monoclinic In7GaO12 (C2/c, No. 15) by DFT-r2SCAN -> vibrational free energy (50 K) 62 meV/atom, vibrational free energy (100 K) 60 meV/atom, vibrational free energy (200 K) 51 meV/atom, vibrational free energy (298 K) 34 meV/atom, vibrational free energy (600 K) -54 meV/atom, vibrational free energy (1000 K) -228 meV/atom
Bi2MgTe4 (R-3m) by r²SCAN+rVV10 -> vibrational free energy (50 K) 16 meV/atom, vibrational free energy (100 K) 8 meV/atom, vibrational free energy (200 K) -24 meV/atom, vibrational free energy (298 K) -67 meV/atom, vibrational free energy (600 K) -244 meV/atom, vibrational free energy (1000 K) -540 meV/atom
orthorhombic La4O4S3 (Amm2, No. 38) by DFT-r2SCAN -> vibrational free energy (50 K) 44 meV/atom, vibrational free energy (100 K) 41 meV/atom, vibrational free energy (200 K) 27 meV/atom, vibrational free energy (298 K) 3 meV/atom, vibrational free energy (600 K) -110 meV/atom, vibrational free energy (1000 K) -318 meV/atom
tetragonal CdBeSe2 (I-42d, No. 122) by DFT-r2SCAN -> vibrational free energy (50 K) 39 meV/atom, vibrational free energy (100 K) 35 meV/atom, vibrational free energy (200 K) 16 meV/atom, vibrational free energy (298 K) -12 meV/atom, vibrational free energy (600 K) -141 meV/atom, vibrational free energy (1000 K) -370 meV/atom
trigonal Lu2CAt2 (P-3m1, No. 164) by r²SCAN+rVV10 -> vibrational free energy (50 K) 26 meV/atom, vibrational free energy (100 K) 19 meV/atom, vibrational free energy (200 K) -7 meV/atom, vibrational free energy (298 K) -44 meV/atom, vibrational free energy (600 K) -201 meV/atom, vibrational free energy (1000 K) -469 meV/atom
orthorhombic Dy3GaS6 (Cmc2_1, No. 36) by DFT-r2SCAN -> vibrational free energy (50 K) 36 meV/atom, vibrational free energy (100 K) 33 meV/atom, vibrational free energy (200 K) 15 meV/atom, vibrational free energy (298 K) -12 meV/atom, vibrational free energy (600 K) -138 meV/atom, vibrational free energy (1000 K) -364 meV/atom
CsSeCN (Pnma) by r²SCAN+rVV10 -> vibrational free energy (50 K) 63 meV/atom, vibrational free energy (100 K) 56 meV/atom, vibrational free energy (200 K) 31 meV/atom, vibrational free energy (298 K) -4 meV/atom, vibrational free energy (600 K) -147 meV/atom, vibrational free energy (1000 K) -392 meV/atom
monoclinic Mn2CrSbO6 (P2_1/c, No. 14) by r²SCAN+U -> vibrational free energy (50 K) 66 meV/atom, vibrational free energy (100 K) 65 meV/atom, vibrational free energy (200 K) 56 meV/atom, vibrational free energy (298 K) 41 meV/atom, vibrational free energy (600 K) -44 meV/atom, vibrational free energy (1000 K) -212 meV/atom